Within r²SCAN, Ni2PdAl3 (space group P4/mmm) is found to have a real relative permittivity (n² − k²) at 633 nm of -1.4 and an ε″(633 nm) of 4.8.
Within r²SCAN, SrPd2Sn (space group R-3m) is found to have a real relative permittivity (n² − k²) at 633 nm of -3.7 and an ε″(633 nm) of 5.9.
Within r²SCAN, NbRhPt4 (space group C2/m) is found to have a real relative permittivity (n² − k²) at 633 nm of -1.1 and an ε″(633 nm) of 33.
Within r²SCAN, SrAg2In2 (space group C2/m) is found to have a real relative permittivity (n² − k²) at 633 nm of -14 and an ε″(633 nm) of 13.
Within r²SCAN, FeRuIrAl (space group F-43m) is found to have a real relative permittivity (n² − k²) at 633 nm of 18 and an ε″(633 nm) of 28.
V5Mo7 (space group C2/m) was studied in r²SCAN, where its real relative permittivity (n² − k²) at 633 nm equals -1.9 and its ε″(633 nm) equals 28.
Within r²SCAN, TiIrIn (space group C2/m) is found to have a real relative permittivity (n² − k²) at 633 nm of 2.3 and an ε″(633 nm) of 19.
Within r²SCAN, CaAu11Si (space group C2/m) is found to have a real relative permittivity (n² − k²) at 633 nm of -12 and an ε″(633 nm) of 13.